Computed values

* ordered Mg0.8Hg0.2S (space group No. 160), temperature: 300, mass of: Hg, mass: 112.4: Boltzmann equation in the hybrid HSE06, with Hg's mass set to 112.4 κ_C/(κ_P + κ_C) at T = 300 K (phonon BTE, HSE06, mass substitution on one element) 2.07 %, relative contribution of four-phonon processes to the scattering of heat-carrying modes at 300 K, from the HSE06 Boltzmann transport equation with the atomic mass of one element modified 19.0 %, κ_L-weighted median phonon MFP at 300 K (HSE06 BTE, one element's atomic mass modified) 26.1 nm, κ_L along a at 300 K (HSE06 BTE, one element's mass changed) 11.44 W m⁻¹ K⁻¹, BTE-calculated LTC along the b axis at 300 K using the HSE06 hybrid functional with one element assigned a different mass 11.44 W m⁻¹ K⁻¹, c-axis κ_L at 300 K (HSE06, phonon BTE, one element's mass modified) 2.52 W m⁻¹ K⁻¹